DFT results

- Pd2As in Cmc2_1: DFT-r2SCAN unscreened Drude plasma energy 2.94 eV, smallest eigenvalue of the unscreened plasma frequency tensor 2.89 eV, energy of the lowest plasmon mode 17.73 eV, plasmonic FOM (−Re ε/Im ε) at 633 nm 0.23, solar absorptance α_s (opaque) 39 %, visible light transmission (VLT) through a 10 nm film 24 %
- Ga3AlPN3 in Pm: mBEEF (remark: doubtful: it includes the strain energy of another functional's geometry) excess enthalpy over a mechanical mixture of Pmm2 Ga3AlN4 and Pmm2 Ga3AlP4 178.5 meV/atom